First-principles data

According to r2SCAN+rVV10, P63mc ZnS(10-10) [4H polytype] on Pnma SrV2O6(100) has a work of separation per unit area of 0.489 J/m2, a minimum distance across the interface d_min of 1.98 Å and an interface dipole of -0.112 eV.
According to r2SCAN+rVV10, a film of hexagonal cadmium sulfide (0001)A on sodium selenide (111) has a work of separation per unit area of 0.702 J/m2, a minimum distance across the interface d_min of 2.75 Å and an interface dipole of 1.82 eV.
According to r2SCAN+rVV10, a film of barium hydride bromide (001) on lutetium oxide (100) has a work of separation per unit area of 0.797 J/m2, a minimum distance across the interface d_min of 2.45 Å and an interface dipole of -0.304 eV.
According to r2SCAN+rVV10, the NiTeSe bilayer (remark: this method failed a lab check: work of separation) has a separation energy per unit area of 0.638 J/m2.
At the r2SCAN+rVV10 level, a film of strontium molybdate (001) on barium oxide (100) shows a work of separation per unit area of 0.748 J/m2, a minimum distance across the interface d_min of 2.53 Å and an interface dipole of 1.60 eV.
According to r2SCAN+rVV10, a film of dicalcium silicide (001) on scandium borate (101̄4) has a work of separation per unit area of 1.13 J/m2, a minimum distance across the interface d_min of 2.28 Å and an interface dipole of -0.56 eV.
At the r2SCAN+rVV10 level, the palladium monosilicide (111)/gold(111) interface shows an interface separation energy of 2.41 J/m2, a work of adhesion (lesser of the work of separation and twice the metal surface energy) of 2.41 J/m2 and a vertical distance across the interface of 1.70 Å.
At the r2SCAN+rVV10 level, a film of tantalum diantimonide (201̄) on diplatinum silicide (101), coincidence cell 2 shows a work of separation per unit area of 1.74 J/m2, a minimum distance across the interface d_min of 2.57 Å and a work function difference (TaSb₂ minus Pt₂Si) of -0.0986 eV.